Calculations on GaCuP2S6 in P-31c with r²SCAN+rVV10 yield a volume of the conventional unit cell (Z = 2) of 385.8 Å³. Calculations on VNO5 in P4/nmm with vdW-DF2 yield a cell volume V of 156.9 Å³ and a number of formula units Z of 2.